First-principles data

| compound | space group | system | theory | result |
|---|---|---|---|---|
| P63/mmc Tb(0001) on Fm-3m TiN(100) | - | - | r2SCAN+rVV10 | work per unit area to separate the interface into two free surfaces 2.41 J/m²; minimum atom–atom distance between film and substrate 2.39 angstrom; ΔΦ (film relative to the substrate) 0.588 eV |
| Cu5SnP | P4/mmm | - | DFT (r2SCAN) | copper 3d density of states at the Fermi energy per eV per copper atom 0.11; tin 5s density of states at the Fermi energy per eV per tin atom 0.078; tin 5p density of states at the Fermi energy per eV per tin atom 0.46; phosphorus 3p density of states at the Fermi energy per eV per phosphorus atom 0.38 |
| tetragonal Sr3GeO5 | No. 130 | germanium monovacancy, in the growth limit that most favours this defect | r2SCAN with HSE06 band edges | defect formation energy at the valence band maximum (q = +2) 2.19 eV; defect formation energy at the valence band maximum (q = +1) 2.78 eV; defect formation energy at the valence band maximum (q = 0) 3.64 eV; defect formation energy at the valence band maximum (q = -1) 5.54 eV; defect formation energy at the valence band maximum (q = -2) 7.46 eV; defect formation energy at the valence band maximum (q = -3) 9.87 eV |
| monoclinic Cs2Ba3Cu2Sb2S10 | No. 12 | cesium monovacancy | DD-RSH-CAM | (−2/−1) double acceptor level above the valence band 2.64 eV; (−2/−1) double acceptor level below the conduction band 0.45 eV |